Cd2Zn4NiRe (P4/mmm)
functional: GGA-PBEsol
cell volume V (Z = 1): 116.9 Å³

Sr$_3$Ca$_2$ZrIr (No. 129)
functional: r²SCAN
cell volume V (Z = 2): 569.8 Å³

HfRuRhGa (No. 216)
functional: r²SCAN
cell volume V (Z = 4): 242.1 Å³

Ba3Ti2VN6 (P4/nmm)
functional: r²SCAN
cell volume V: 378.5 Å³
number of atoms in the cell: 24
volume per atom: 15.77 Å³

CsCl-type TiRu
functional: r²SCAN
cell volume V: 29.00 Å³
number of atoms in the cell: 2
volume per atom: 14.50 Å³

PtNiSi (No. 216)
functional: r²SCAN
cell volume V (Z = 4): 166.4 Å³
volume per atom: 13.87 Å³

Ta$_5$VPd$_2$ (No. 115)
functional: r²SCAN
cell volume V (Z = 1): 134.4 Å³

SnSSe (No. 24)
functional: r²SCAN
cell volume V (12 atoms): 369.8 Å³
volume per atom: 30.81 Å³

LuCd$_4$O(BO$_3$)$_3$ (No. 8)
functional: r²SCAN
cell volume V (36 atoms): 423.4 Å³

TaNb$_3$C$_3$ (No. 160)
functional: MS0
cell volume V (hexagonal axes): 258.7 Å³
number of formula units Z: 3

IrPtSi (F-43m)
functional: DFT-LDA
cell volume V (Z = 4): 174.3 Å³
volume per atom: 14.53 Å³

GeI$_2$Br (No. 12)
functional: r2SCAN+rVV10
cell volume V: 639.4 Å³
number of atoms in the cell: 16

NbSe (No. 187)
functional: GGA-PBEsol
cell volume V: 34.66 Å³
number of formula units Z: 1
volume per atom: 17.33 Å³

Fe$_4$Co$_3$Ni (No. 47)
functional: DFT-LDA
cell volume V (Z = 1): 84.47 Å³

RbTiBr$_3$ (No. 194)
functional: r2SCAN+rVV10
cell volume V (10 atoms): 298.8 Å³

NbSeBr$_2$ (No. 5)
functional: HSE06+D3
cell volume V: 448.1 Å³
number of formula units Z: 4

ThTaMoO$_6$ (No. 33)
functional: r2SCAN+U+rVV10
cell volume V (36 atoms): 468.0 Å³

PtPN (No. 198)
functional: r²SCAN
cell volume V: 147.4 Å³
number of atoms in the cell: 12
volume per atom: 12.28 Å³

CaAl$_2$As$_2$ (No. 166)
functional: WC
cell volume V (hexagonal axes): 347.3 Å³
number of formula units Z: 3

Ca$_2$Nb$_3$Ge$_4$ (No. 92)
functional: r²SCAN
cell volume V (36 atoms): 692.3 Å³
volume per atom: 19.23 Å³

Sr$_2$CuF$_6$ (No. 32)
functional: r2SCAN+U
cell volume V (Z = 4): 538.6 Å³

Ag$_3$CuNi$_2$Sn$_2$ (No. 38)
functional: GGA-PBEsol
cell volume V (16 atoms): 248.8 Å³

Pb$_2$GaNbO$_6$ (No. 123)
functional: GGA-PBE
cell volume V: 130.0 Å³
number of formula units Z: 1

Li18Zr9AsN17 (P3m1)
functional: r²SCAN
cell volume V: 476.1 Å³
number of formula units Z: 1

PbCd$_2$SeTe$_2$ (No. 44)
functional: r²SCAN
cell volume V: 441.3 Å³
number of atoms in the cell: 12

Zr$_6$AlGaN$_2$ (No. 38)
functional: r²SCAN
cell volume V: 346.6 Å³
number of formula units Z: 2
volume per atom: 17.33 Å³

Mg$_2$HgGe (No. 225)
functional: r²SCAN
cell volume V: 317.8 Å³
number of atoms in the cell: 16

Ni$_4$VO$_5$ (No. 87)
functional: r2SCAN+U
cell volume V (Z = 2): 188.0 Å³

Hf$_5$Cd (No. 123)
functional: TM
cell volume V: 128.8 Å³
number of atoms in the cell: 6

Zn$_3$InFeO$_6$ (No. 160)
functional: GGA-PBEsol
cell volume V (hexagonal axes, 33 atoms): 379.9 Å³
volume per atom: 11.51 Å³

Sr$_3$Pd$_4$Sn$_2$ (No. 12)
functional: r²SCAN
cell volume V (Z = 2): 450.7 Å³
volume per atom: 25.04 Å³

Si5C3Ge2 (Cm)
functional: GGA-PBEsol
cell volume V: 276.1 Å³
number of formula units Z: 2
volume per atom: 13.81 Å³